{"compound": "Cu2ZnSnSeS3", "space_group": "P1, No. 1", "method": "DFT-r2SCAN", "maximum longitudinal piezoelectric modulus e [C/m²]": 0.20, "maximum longitudinal piezoelectric strain coefficient [pC/N]": 2.3, "max. shear d coefficient [pC/N]": 4.2, "absolute hydrostatic piezoelectric constant dh [pC/N]": 0.5, "largest longitudinal piezoelectric voltage constant [mV m/N]": 20.3, "highest thickness coupling coefficient k_t² [%]": 0.3}
{"compound": "silver cadmium gallium telluride AgCd2GaTe4", "space_group": "I-42m, No. 121", "method": "r²SCAN+rVV10 and r²SCAN", "maximum longitudinal piezoelectric modulus e [C/m²]": 0.09, "maximum longitudinal piezoelectric strain coefficient [pC/N]": 2.2, "max. shear d coefficient [pC/N]": 5.3, "absolute hydrostatic piezoelectric constant dh [pC/N]": 0.0, "largest longitudinal piezoelectric voltage constant [mV m/N]": 22.5, "highest thickness coupling coefficient k_t² [%]": 0.1}
{"compound": "cesium iodate", "space_group": "Pmn21, No. 31", "method": "DFT-r2SCAN", "maximum longitudinal piezoelectric modulus e [C/m²]": 0.72, "maximum longitudinal piezoelectric strain coefficient [pC/N]": 23.9, "max. shear d coefficient [pC/N]": 42.9, "absolute hydrostatic piezoelectric constant dh [pC/N]": 16.0, "largest longitudinal piezoelectric voltage constant [mV m/N]": 323, "highest thickness coupling coefficient k_t² [%]": 19.6}
{"compound": "Be2Ge2AsP3", "space_group": "C2, No. 5", "method": "DFT-r2SCAN", "maximum longitudinal piezoelectric modulus e [C/m²]": 0.18, "maximum longitudinal piezoelectric strain coefficient [pC/N]": 1.1, "max. shear d coefficient [pC/N]": 1.8, "absolute hydrostatic piezoelectric constant dh [pC/N]": 0.4, "largest longitudinal piezoelectric voltage constant [mV m/N]": 11.0, "highest thickness coupling coefficient k_t² [%]": 0.2}
{"compound": "zirconium titanium platinum antimonide Zr2TiPt4Sb4", "space_group": "I-42m, No. 121", "method": "DFT-r2SCAN", "maximum longitudinal piezoelectric modulus e [C/m²]": 0.08, "maximum longitudinal piezoelectric strain coefficient [pC/N]": 0.7, "max. shear d coefficient [pC/N]": 1.5, "absolute hydrostatic piezoelectric constant dh [pC/N]": 0.0, "largest longitudinal piezoelectric voltage constant [mV m/N]": 4.0, "highest thickness coupling coefficient k_t² [%]": 0.0}
{"compound": "BaSrNF", "space_group": "R3m, No. 160", "method": "DFT-r2SCAN", "maximum longitudinal piezoelectric modulus e [C/m²]": 0.70, "maximum longitudinal piezoelectric strain coefficient [pC/N]": 6.7, "max. shear d coefficient [pC/N]": 8.1, "absolute hydrostatic piezoelectric constant dh [pC/N]": 8.6, "largest longitudinal piezoelectric voltage constant [mV m/N]": 51.2, "highest thickness coupling coefficient k_t² [%]": 3.8}
{"compound": "sulvanite-type copper tantalum selenide", "space_group": "P-43m, No. 215", "method": "DFT-r2SCAN", "maximum longitudinal piezoelectric modulus e [C/m²]": 0.13, "maximum longitudinal piezoelectric strain coefficient [pC/N]": 3.2, "max. shear d coefficient [pC/N]": 5.5, "absolute hydrostatic piezoelectric constant dh [pC/N]": 0.0, "largest longitudinal piezoelectric voltage constant [mV m/N]": 52.1, "highest thickness coupling coefficient k_t² [%]": 0.4}
{"compound": "gallium aluminum antimonide Ga2AlSb3", "space_group": "I-4m2, No. 119", "method": "r²SCAN+rVV10 and r²SCAN", "maximum longitudinal piezoelectric modulus e [C/m²]": 0.20, "maximum longitudinal piezoelectric strain coefficient [pC/N]": 2.3, "max. shear d coefficient [pC/N]": 4.0, "absolute hydrostatic piezoelectric constant dh [pC/N]": 0.0, "largest longitudinal piezoelectric voltage constant [mV m/N]": 17.9, "highest thickness coupling coefficient k_t² [%]": 0.3}
{"compound": "Ag2Al2Te3Se", "space_group": "C2", "method": "r²SCAN+rVV10 and r²SCAN", "maximum longitudinal piezoelectric modulus e [C/m²]": 0.15, "maximum longitudinal piezoelectric strain coefficient [pC/N]": 3.4, "max. shear d coefficient [pC/N]": 8.0, "absolute hydrostatic piezoelectric constant dh [pC/N]": 0.3, "largest longitudinal piezoelectric voltage constant [mV m/N]": 40.4, "highest thickness coupling coefficient k_t² [%]": 0.3}
{"compound": "AsTeS2", "space_group": "P1, No. 1", "method": "r²SCAN+rVV10 and r²SCAN", "maximum longitudinal piezoelectric modulus e [C/m²]": 0.31, "absolute hydrostatic piezoelectric constant dh [pC/N]": 26.3, "highest thickness coupling coefficient k_t² [%]": 7.8, "maximum e31,f of a clamped film [C/m²]": 0.47, "(e31,f²/ε)_max [GPa]": 2.1}
{"compound": "magnesium molybdenum oxide Mg2MoO4", "space_group": "P4122, No. 91", "method": "r²SCAN+U and HSE06", "maximum longitudinal piezoelectric modulus e [C/m²]": 0.00, "maximum longitudinal piezoelectric strain coefficient [pC/N]": 0.0, "max. shear d coefficient [pC/N]": 0.6, "absolute hydrostatic piezoelectric constant dh [pC/N]": 0.0, "largest longitudinal piezoelectric voltage constant [mV m/N]": 0.0, "highest thickness coupling coefficient k_t² [%]": 0.0}
{"compound": "Mg3B7O13F boracite", "method": "DFT-r2SCAN", "maximum longitudinal piezoelectric modulus e [C/m²]": 0.52, "maximum longitudinal piezoelectric strain coefficient [pC/N]": 2.4, "max. shear d coefficient [pC/N]": 2.8, "absolute hydrostatic piezoelectric constant dh [pC/N]": 1.9, "largest longitudinal piezoelectric voltage constant [mV m/N]": 48.4, "highest thickness coupling coefficient k_t² [%]": 2.4}
{"compound": "BaLaMnNbO6", "space_group": "P1, No. 1", "method": "r²SCAN+U and HSE06", "maximum longitudinal piezoelectric modulus e [C/m²]": 1.58, "maximum longitudinal piezoelectric strain coefficient [pC/N]": 10.7, "max. shear d coefficient [pC/N]": 12.1, "absolute hydrostatic piezoelectric constant dh [pC/N]": 6.4, "largest longitudinal piezoelectric voltage constant [mV m/N]": 34.3, "highest thickness coupling coefficient k_t² [%]": 4.1}
{"compound": "strontium magnesium zirconium sulfide Sr2MgZrS5", "space_group": "Cmc21, No. 36", "method": "DFT-r2SCAN", "maximum longitudinal piezoelectric modulus e [C/m²]": 0.89, "maximum longitudinal piezoelectric strain coefficient [pC/N]": 20.2, "max. shear d coefficient [pC/N]": 17.8, "absolute hydrostatic piezoelectric constant dh [pC/N]": 17.8, "largest longitudinal piezoelectric voltage constant [mV m/N]": 133, "highest thickness coupling coefficient k_t² [%]": 11.1}
{"compound": "Ag3NbTe4", "space_group": "P-43m", "method": "r²SCAN+rVV10 and r²SCAN", "maximum longitudinal piezoelectric modulus e [C/m²]": 0.13, "maximum longitudinal piezoelectric strain coefficient [pC/N]": 7.5, "max. shear d coefficient [pC/N]": 13.0, "absolute hydrostatic piezoelectric constant dh [pC/N]": 0.0, "largest longitudinal piezoelectric voltage constant [mV m/N]": 108, "highest thickness coupling coefficient k_t² [%]": 0.7}
{"compound": "Ag3TaTe4", "space_group": "P-43m", "method": "r²SCAN+rVV10 and r²SCAN", "maximum longitudinal piezoelectric modulus e [C/m²]": 0.12, "maximum longitudinal piezoelectric strain coefficient [pC/N]": 7.5, "max. shear d coefficient [pC/N]": 13.0, "absolute hydrostatic piezoelectric constant dh [pC/N]": 0.0, "largest longitudinal piezoelectric voltage constant [mV m/N]": 114, "highest thickness coupling coefficient k_t² [%]": 0.7}
{"compound": "Cd2Zn2Te3Se", "space_group": "C2, No. 5", "method": "r²SCAN+rVV10 and r²SCAN", "maximum longitudinal piezoelectric modulus e [C/m²]": 0.08, "maximum longitudinal piezoelectric strain coefficient [pC/N]": 1.4, "max. shear d coefficient [pC/N]": 2.5, "absolute hydrostatic piezoelectric constant dh [pC/N]": 0.3, "largest longitudinal piezoelectric voltage constant [mV m/N]": 15.3, "highest thickness coupling coefficient k_t² [%]": 0.1}
{"compound": "Nb3SBr7", "space_group": "P3m1, No. 156", "method": "r²SCAN+rVV10 and r²SCAN", "maximum longitudinal piezoelectric modulus e [C/m²]": 0.22, "maximum longitudinal piezoelectric strain coefficient [pC/N]": 6.3, "max. shear d coefficient [pC/N]": 6.4, "absolute hydrostatic piezoelectric constant dh [pC/N]": 5.0, "largest longitudinal piezoelectric voltage constant [mV m/N]": 134, "highest thickness coupling coefficient k_t² [%]": 2.7}
{"compound": "copper cadmium indium sulfide CuCd2InS4", "space_group": "I-42m, No. 121", "method": "DFT-r2SCAN", "maximum longitudinal piezoelectric modulus e [C/m²]": 0.33, "maximum longitudinal piezoelectric strain coefficient [pC/N]": 5.2, "max. shear d coefficient [pC/N]": 9.2, "absolute hydrostatic piezoelectric constant dh [pC/N]": 0.0, "largest longitudinal piezoelectric voltage constant [mV m/N]": 54.7, "highest thickness coupling coefficient k_t² [%]": 1.0}
{"compound": "SnI2O6F2", "space_group": "P21, No. 4", "method": "r²SCAN+rVV10 and r²SCAN", "maximum longitudinal piezoelectric modulus e [C/m²]": 0.12, "maximum longitudinal piezoelectric strain coefficient [pC/N]": 3.4, "max. shear d coefficient [pC/N]": 9.3, "absolute hydrostatic piezoelectric constant dh [pC/N]": 1.6, "largest longitudinal piezoelectric voltage constant [mV m/N]": 48.6, "highest thickness coupling coefficient k_t² [%]": 0.5}
{"compound": "intermetallic TaPtAl", "space_group": "F-43m, No. 216", "method": "DFT-r2SCAN", "maximum longitudinal piezoelectric modulus e [C/m²]": 0.40, "maximum longitudinal piezoelectric strain coefficient [pC/N]": 1.9, "max. shear d coefficient [pC/N]": 3.3, "absolute hydrostatic piezoelectric constant dh [pC/N]": 0.0, "largest longitudinal piezoelectric voltage constant [mV m/N]": 8.2, "highest thickness coupling coefficient k_t² [%]": 0.2}
{"compound": "CrTa2O5N", "space_group": "Pmn21, No. 31", "method": "r²SCAN+U and HSE06", "maximum longitudinal piezoelectric modulus e [C/m²]": 1.59, "maximum longitudinal piezoelectric strain coefficient [pC/N]": 5.7, "max. shear d coefficient [pC/N]": 13.1, "absolute hydrostatic piezoelectric constant dh [pC/N]": 2.4, "largest longitudinal piezoelectric voltage constant [mV m/N]": 16.4, "highest thickness coupling coefficient k_t² [%]": 1.8}
{"compound": "Ca4Ti4GeSi3O20", "space_group": "P1, No. 1", "method": "DFT-r2SCAN", "maximum longitudinal piezoelectric modulus e [C/m²]": 2.96, "maximum longitudinal piezoelectric strain coefficient [pC/N]": 13.6, "max. shear d coefficient [pC/N]": 13.5, "absolute hydrostatic piezoelectric constant dh [pC/N]": 9.5, "largest longitudinal piezoelectric voltage constant [mV m/N]": 9.4, "highest thickness coupling coefficient k_t² [%]": 2.7}
{"compound": "samarium magnesium hydride SmMg2H7", "space_group": "P41212, No. 92", "method": "DFT-r2SCAN", "maximum longitudinal piezoelectric modulus e [C/m²]": 0.00, "maximum longitudinal piezoelectric strain coefficient [pC/N]": 0.0, "max. shear d coefficient [pC/N]": 0.6, "absolute hydrostatic piezoelectric constant dh [pC/N]": 0.0, "largest longitudinal piezoelectric voltage constant [mV m/N]": 0.0, "highest thickness coupling coefficient k_t² [%]": 0.0}
{"compound": "SrTaAsO6", "space_group": "P312, No. 149", "method": "DFT-r2SCAN", "maximum longitudinal piezoelectric modulus e [C/m²]": 0.22, "maximum longitudinal piezoelectric strain coefficient [pC/N]": 2.6, "max. shear d coefficient [pC/N]": 7.1, "absolute hydrostatic piezoelectric constant dh [pC/N]": 0.0, "largest longitudinal piezoelectric voltage constant [mV m/N]": 19.4, "highest thickness coupling coefficient k_t² [%]": 0.1}
{"compound": "BaGaGeH", "space_group": "P3m1", "method": "DFT-r2SCAN", "maximum longitudinal piezoelectric modulus e [C/m²]": 0.20, "maximum longitudinal piezoelectric strain coefficient [pC/N]": 5.3, "max. shear d coefficient [pC/N]": 6.8, "absolute hydrostatic piezoelectric constant dh [pC/N]": 2.2, "largest longitudinal piezoelectric voltage constant [mV m/N]": 30.6, "highest thickness coupling coefficient k_t² [%]": 0.3}